{"compound": "delta′-NbN", "space_group": "P63/mmc", "method": "PET-OMat-S (machine-learned potential)", "cell volume (Z = 2) [Å³]": 43.72}
{"compound": "orthorhombic Hg2Sn2STe3", "space_group": "Pmmm", "method": "DFT (PBE)", "cell volume [Å³]": 235.2, "number of formula units Z": 1}
{"compound": "KLiSe", "space_group": "P4/nmm", "method": "DFT (r2SCAN)", "cell volume [Å³]": 146.0, "number of atoms in the cell": 6}
{"compound": "Ge7C", "space_group": "Cm", "method": "DFT (PBEsol)", "cell volume (16 atoms) [Å³]": 315.7}
{"compound": "rhombohedral Sr3Bi2O8", "space_group": "R-3m", "method": "r2SCAN+D3(BJ)-ATM", "cell volume (hexagonal axes, 39 atoms) [Å³]": 651.6}
{"compound": "rhombohedral CuAgBr2", "space_group": "R3m", "method": "DFT (PBEsol)", "cell volume (hexagonal axes) [Å³]": 301.6, "number of atoms in the cell": 12}
{"compound": "rhombohedral TaMnMoP3", "space_group": "R3", "method": "DFT (PBE)", "cell volume (hexagonal axes, Z = 3) [Å³]": 258.0}
{"compound": "L21 Cu2MnIn", "method": "vdW-DF3-opt2", "cell volume [Å³]": 232.0, "number of atoms in the cell": 16, "volume per atom [Å³]": 14.50}
{"compound": "Mn4FeAl5", "space_group": "P4/mmm", "method": "DFT (PBEsol)", "cell volume (10 atoms) [Å³]": 124.4}
{"compound": "trigonal NbMoN2", "space_group": "P-3m1", "method": "PET-OMat-S (machine-learned potential)", "cell volume [Å³]": 42.25, "number of atoms in the cell": 4, "volume per atom [Å³]": 10.56}
{"compound": "TiO2", "space_group": "P42/nmc", "method": "r2SCAN+rVV10", "cell volume (6 atoms) [Å³]": 58.37, "volume per atom [Å³]": 9.729}
{"compound": "rhombohedral KIrS2", "space_group": "R-3m", "method": "DFT-LDA", "cell volume (hexagonal axes) [Å³]": 277.6, "number of formula units Z": 3}